{"compound": "FePd5Ga2", "space_group": "Pbam", "method": "r2SCAN", "hull distance [meV per atom]": 52, "cohesive energy [eV/atom]": 4.32, "Fermi-level density of states [per eV per atom]": 0.38, "γ_band [mJ/(mol K²)]": 7.28, "density ρ [g/cm³]": 10.47}
{"compound": "Au3Ba3As2", "space_group": "Cmcm", "method": "r²SCAN+rVV10", "hull distance [meV per atom]": 86, "cohesive energy [eV/atom]": 3.98, "Fermi-level density of states [per eV per atom]": 0.26, "γ_band [mJ/(mol K²)]": 4.80, "density ρ [g/cm³]": 8.14, "spin-orbit-corrected formation energy per atom [eV/atom]": -0.949}
{"compound": "Pd6La2Si3", "space_group": "P-62m", "method": "r2SCAN", "hull distance [meV per atom]": 57, "cohesive energy [eV/atom]": 5.08, "Fermi-level density of states [per eV per atom]": 0.58, "γ_band [mJ/(mol K²)]": 15.1, "density ρ [g/cm³]": 8.07}
{"compound": "Mo3TiN4", "space_group": "Pm-3m", "method": "r2SCAN", "hull distance [meV per atom]": 311, "cohesive energy [eV/atom]": 5.68, "Fermi-level density of states [per eV per atom]": 0.55, "γ_band [mJ/(mol K²)]": 10.32, "density ρ [g/cm³]": 8.07}
{"compound": "Y6As2Te3Se", "space_group": "C2/m", "method": "r²SCAN+rVV10", "hull distance [meV per atom]": 17, "cohesive energy [eV/atom]": 5.32, "Fermi-level density of states [per eV per atom]": 0.35, "γ_band [mJ/(mol K²)]": 10.0, "density ρ [g/cm³]": 5.97, "spin-orbit-corrected formation energy per atom [eV/atom]": -1.787}
{"compound": "Al8Cr4Er", "space_group": "I4/mmm", "method": "r2SCAN", "hull distance [meV per atom]": 0.0, "Fermi-level density of states [per eV per atom]": 0.29, "γ_band [mJ/(mol K²)]": 8.8, "density ρ [g/cm³]": 4.69, "non-4f contribution to the total magnetic moment [μB per formula unit]": 0.00}
{"compound": "AgZr2Sc", "space_group": "P4mm", "method": "r2SCAN", "hull distance [meV per atom]": 50, "cohesive energy [eV/atom]": 4.65, "Fermi-level density of states [per eV per atom]": 0.75, "γ_band [mJ/(mol K²)]": 7.04, "density ρ [g/cm³]": 6.37}
{"compound": "Au2Cu", "space_group": "C2/m", "method": "r2SCAN", "hull distance [meV per atom]": 17, "cohesive energy [eV/atom]": 3.61, "Fermi-level density of states [per eV per atom]": 0.26, "γ_band [mJ/(mol K²)]": 1.86, "density ρ [g/cm³]": 16.26, "spin-orbit-corrected formation energy per atom [eV/atom]": -0.035}
{"compound": "SrLaSn", "space_group": "P63/mmc", "method": "r2SCAN", "hull distance [meV per atom]": 94, "cohesive energy [eV/atom]": 3.65, "Fermi-level density of states [per eV per atom]": 0.77, "γ_band [mJ/(mol K²)]": 5.43, "density ρ [g/cm³]": 5.67, "spin-orbit-corrected formation energy per atom [eV/atom]": -0.654}
{"compound": "Zr6C3O2", "space_group": "C2/m", "method": "r2SCAN", "hull distance [meV per atom]": 0.0, "cohesive energy [eV/atom]": 7.38, "Fermi-level density of states [per eV per atom]": 0.27, "γ_band [mJ/(mol K²)]": 6.9, "density ρ [g/cm³]": 6.74}
{"compound": "TaRuSr2O6", "space_group": "C2/m", "method": "r2SCAN", "hull distance [meV per atom]": 15, "cohesive energy [eV/atom]": 6.24, "Fermi-level density of states [per eV per atom]": 0.27, "γ_band [mJ/(mol K²)]": 6.4, "density ρ [g/cm³]": 7.30, "spin-orbit-corrected formation energy per atom [eV/atom]": -2.752}
{"compound": "Ag4Hf", "space_group": "I4/m", "method": "r2SCAN", "hull distance [meV per atom]": 57, "cohesive energy [eV/atom]": 3.56, "Fermi-level density of states [per eV per atom]": 0.23, "γ_band [mJ/(mol K²)]": 2.65, "density ρ [g/cm³]": 11.44, "spin-orbit-corrected formation energy per atom [eV/atom]": 0.011}